{"compound": "rhombohedral copper tin phosphide (Cu4SnP10)", "space_group": "R3m, No. 160", "system": "(02-21)-oriented surface, outermost layer half a plane of P, subsurface Sn, 3 P and CuP3, from the bulk band edges", "method": "r2SCAN", "CBM depth below vacuum [eV]": 4.56}
{"compound": "LiAuH2", "space_group": "R-3m", "system": "(11-20) surface, 7.8 Å film", "method": "HSE12", "CBM depth below vacuum [eV]": 3.31}
{"compound": "PbSnSe2", "system": "sheet", "method": "LDA", "remark": "doubtful", "CBM depth below vacuum [eV]": 5.18}
{"compound": "tetragonal barium zirconium nitride (BaZrN2)", "space_group": "P4/nmm, No. 129", "system": "(101)-oriented surface, outermost layer Ba, subsurface N, from the bulk band edges", "method": "r2SCAN", "CBM depth below vacuum [eV]": 1.19}
{"compound": "rhombohedral Cu2TeBr6", "space_group": "R-3, No. 148", "system": "atomically thin sheet, 2 layers", "method": "rVV10", "CBM depth below vacuum [eV]": 4.90}
{"compound": "Cs2PdBi2", "space_group": "Cmcm", "system": "(010) surface, 22.7 Å film", "method": "HSE06", "CBM depth below vacuum [eV]": 1.66}
{"compound": "K2NaI3", "space_group": "Immm", "system": "(100) surface, 4.8 Å film", "method": "SCAN+rVV10", "CBM depth below vacuum [eV]": 1.61}
{"compound": "tetragonal strontium manganese arsenide (SrMn2As2)", "space_group": "I4/mmm, No. 139", "system": "(103)-oriented surface, outermost layer Mn, subsurface As, from the bulk band edges", "method": "r2SCAN", "CBM depth below vacuum [eV]": 3.18}
{"compound": "orthorhombic zinc indium gallium oxide (ZnInGaO4)", "space_group": "Cmcm, No. 63", "system": "(010)-oriented surface, outermost layer 2 O, subsurface ZnGa, from the bulk band edges", "method": "r2SCAN", "CBM depth below vacuum [eV]": 6.64}
{"compound": "monoclinic Mg3Te2Se(101) slab", "space_group": "Cc, No. 9", "system": "outermost layer Mg, subsurface MgTe2Se, from the bulk band edges", "method": "r²SCAN+rVV10", "CBM depth below vacuum [eV]": 3.20}
{"compound": "beta-LaSc3(BO3)4", "space_group": "R32", "system": "(10-11) surface, ending in O over O and B, from the bulk band edges", "method": "r2SCAN", "CBM depth below vacuum [eV]": 1.90}
{"compound": "InGaAsP", "space_group": "R3m", "system": "(01-18) surface, ending in InP over GaAs, from the bulk band edges", "method": "r²SCAN+rVV10", "CBM depth below vacuum [eV]": 4.46}
{"compound": "Ba3Sn2", "space_group": "P43212", "system": "(102) surface, ending in Ba over Ba and 2 Ba, from the bulk band edges", "method": "r2SCAN", "CBM depth below vacuum [eV]": 1.61}
{"compound": "SrB4S7", "space_group": "Pmn21", "system": "(010) surface, ending in 2 S over SrB2S, from the bulk band edges", "method": "r2SCAN", "CBM depth below vacuum [eV]": 2.60}
{"compound": "double perovskite Ba2MnMoO6(100) slab", "system": "outermost layer half a plane of Ba, subsurface O, from the bulk band edges", "method": "r²SCAN+U", "CBM depth below vacuum [eV]": 1.28}
{"compound": "Ba3(CO3)Cl4", "space_group": "Pnma", "system": "(001) surface, ending in Cl over Ba, from the bulk band edges", "method": "HSE06", "CBM depth below vacuum [eV]": 0.26}
{"compound": "Ca2MnO4", "space_group": "I41/acd", "system": "(110) surface, ending in O over Ca4Mn2O6, from the bulk band edges", "method": "HSE06", "CBM depth below vacuum [eV]": 3.35}
{"compound": "orthorhombic magnesium zinc oxide (Mg3ZnO4)", "space_group": "Cmmm, No. 65", "system": "(010)-oriented surface, outermost layer MgZnO2, subsurface Mg2O2, from the bulk band edges", "method": "r2SCAN", "CBM depth below vacuum [eV]": 1.28}
{"compound": "monoclinic magnesium gallium vanadium oxide (MgGa2V3O8)", "space_group": "C2/m, No. 12", "system": "(100)-oriented surface, outermost layer MgVO4, subsurface Ga, from the bulk band edges", "method": "r2SCAN", "CBM depth below vacuum [eV]": 3.78}
{"compound": "cubic RhSbS(110) slab", "space_group": "P2_13, No. 198", "system": "outermost layer S, subsurface Rh, from the bulk band edges", "method": "HSE06", "CBM depth below vacuum [eV]": 3.88}
{"compound": "monoclinic Sr3Cu3(PO4)4(10-1) slab", "space_group": "C2/c, No. 15", "system": "outermost layer SrO, subsurface O, P, O, O, Cu, O, PO, O, O, SrCu, O, O, PO, O, Cu, O, O, P, O, SrO, SrO, O, P, O, O, Cu, O and O, from the bulk band edges", "method": "r2SCAN", "CBM depth below vacuum [eV]": 3.54}
{"compound": "monoclinic bismuth titanium oxide (Bi2Ti4O11)", "space_group": "C2/m, No. 12", "system": "(010)-oriented surface, outermost layer Bi2Ti4O11, subsurface Bi2Ti4O11, from the bulk band edges", "method": "HSE06", "CBM depth below vacuum [eV]": 3.25}
{"compound": "tetragonal Al2TeS2(100) slab", "space_group": "I4_1md, No. 109", "system": "outermost layer Al, subsurface S and Al2Te2S2, from the bulk band edges", "method": "r²SCAN+rVV10", "CBM depth below vacuum [eV]": 2.25}
{"compound": "monoclinic GeO2(001) slab", "space_group": "P2_1/c, No. 14", "system": "4.4 Å film", "method": "PBEsol", "CBM depth below vacuum [eV]": 5.45}